Simulation summary

With DFT (r2SCAN), we obtain for a (100)-oriented half-Heusler IrMnSb surface (terminated by a half layer of Ir over MnSb) a work function of 4.45 eV.
With DFT (r2SCAN), we obtain for Ru₂SnY₃ (space group P4/mmm, no. 123) an elastic constant C33 of 103.5 GPa, an elastic constant C44 of 40.17 GPa, a Poisson's ratio (Hill average) of 0.329, a longitudinal speed of sound in a polycrystal of 4.380 km/s, a transverse speed of sound in a polycrystal of 2.212 km/s and an elastic Debye temperature of 264.1 K.
Calculations on Al₆La₂PtSi₄ (space group R3̄m, no. 166) with DFT (r2SCAN) yield an absorption of a small sphere in water (400 to 700 nm) of 12 μm²/μm³ and an absorption of a small sphere in water (700 to 1350 nm) of 5.5 μm²/μm³.
Calculations on C19H20INO3 (space group P1) with r2SCAN+rVV10 yield an elastic constant (C11) of 45.6 GPa, an elastic constant (C12) of 18.5 GPa, an elastic constant (C13) of 6.5 GPa, an elastic constant (C22) of 14.9 GPa, an elastic constant (C23) of 5.4 GPa and an elastic constant (C33) of 22.6 GPa.
With HSE06 with spin-orbit coupling where it matters, averaged at 300 K, over all directions, we obtain for AsMg₆N₂Sb (space group Fm3̄m, no. 225) a mean hole mass in HSE06 of 0.42 mₑ.
Calculations on AlBiRu₃Y (space group P6̄m2, no. 187) with AM05 yield a density of states within about 0.2 eV of the Fermi level of 1.069 states/eV per atom and a largest spin moment on one atom of 0.000 μB.
With DFT (r2SCAN), we obtain for Ga₅Mo₂ (space group P4/mbm, no. 127) a resistivity times mean free path along worst axis of 19.5 ×10⁻¹⁶ Ω m².
With r2SCAN+rVV10, we obtain for RbAuZrTe3 (space group P21/m) a volume of 31.6 Å³/atom.
With DFT (r2SCAN), we obtain for Ru3Ga on amorphous ZrO2 (remark: a learned potential made the glass) a work function of the parted electrode of 4.481 eV and a unrelaxed work of separation of 1.525 J/m².
With r2SCAN+rVV10, we obtain for niobium triselenide (space group P2₁/m, no. 11) an elastic constant (C44) of 22.1 GPa, an elastic constant (C55) of 7.9 GPa, an elastic constant (C66) of 36.7 GPa, an elastic constant (C15) of -1.0 GPa, an elastic constant (C25) of -0.2 GPa and an elastic constant (C35) of 1.1 GPa.
With DFT (r2SCAN), we obtain for Al₂Co₉Y (space group P4/mbm, no. 127) a calculated band gap of 0.00 eV.
With mBEEF, we obtain for YScAuAg (space group F-43m) a density of states within about 0.2 eV of the Fermi level of 0.622 states/eV per atom and a mean Fermi velocity of 4.910 10⁵ m/s.
With DFT (r2SCAN), we obtain for Ca₈MgPt₂ (space group C2/m, no. 12) a reflectance (450 nm) of 54 %, a reflectance (550 nm) of 66 %, a reflectance (633 nm) of 67 % and a reflectance (650 nm) of 68 %.
With DFT (r2SCAN), we obtain for ordered ScSb₀.₅P₀.₅ (space group R3̄m, no. 166) a plasma frequency of 2.99 eV, a rms Fermi velocity of 6.48 ×10⁵ m/s, a resistivity times mean free path of 36.0 ×10⁻¹⁶ Ω m², a lowest plasma frequency of 2.62 eV, a highest plasma frequency of 3.16 eV and a resistivity times mean free path along best axis of 33.0 ×10⁻¹⁶ Ω m².
Calculations on an In(Cd) center in ordered Mg₀.₂₅Cd₀.₅Zn₀.₂₅Se (space group I4̄, no. 82) (site 2b at 0 0 0.5) with r2SCAN+rVV10 with HSE06 band edges yield a transition level above valence band (+1/0) of 2.20 eV and a transition level below conduction band (+1/0) of 0.03 eV.
Calculations on TbAl2Ge2 (space group P-3m1) with DFT (r2SCAN) yield an energy of formation of -0.50 eV/atom.
With r2SCAN+U, we obtain for langasite-type Fe₃O₁₄Si₂Sr₃Ta an energy of formation of -2.83 eV/atom.
With Stillinger-Weber (force field), we obtain for ordered Cd₀.₅Zn₀.₅S (space group R3m, no. 160) (-1.6% uniaxial strain along [0001]) a volume of 22.0 Å³/atom.
With r2SCAN+rVV10 with HSE06 band edges, we obtain for Pb vacancy in Pb2Ti3O8 (space group C2/m) (in the growth that favours it most) (remark: further charges may be stable) a formation energy with Fermi level at valence band top (charge +2) of 2.38 eV, a formation energy with Fermi level at valence band top (charge 0) of 2.96 eV and a formation energy with Fermi level at valence band top (charge -2) of 3.33 eV.
Calculations on potassium tetraperoxoniobate(V) (space group I4̄2m, no. 121) with DFT (r2SCAN) yield an electronic permittivity by r2SCAN of 2.67.
Calculations on AgBr₈CsFe₂ (space group P3̄, no. 147) with hybrid DFT (HSE06) yield a calculated least direct gap of 2.48 eV.
Calculations on AlIrRhTi (space group F4̄3m, no. 216) with DFT (r2SCAN) yield an absorption of a small sphere in water (400 to 700 nm) of 8.8 μm²/μm³ and an absorption of a small sphere in water (700 to 1350 nm) of 4.6 μm²/μm³.
With r2SCAN+U, we obtain for Cl₆LiMnPb (space group P3̄1c, no. 163) a plasma frequency of 0.75 eV, a rms Fermi velocity of 1.14 ×10⁵ m/s, a resistivity times mean free path of 111 ×10⁻¹⁶ Ω m², a lowest plasma frequency of 0.65 eV, a highest plasma frequency of 0.92 eV and a resistivity times mean free path along best axis of 74.7 ×10⁻¹⁶ Ω m².
Calculations on Al₂Bi₃In₂P (space group P3m1, no. 156) with rev-vdW-DF2 yield a volume of 32.4 Å³/atom.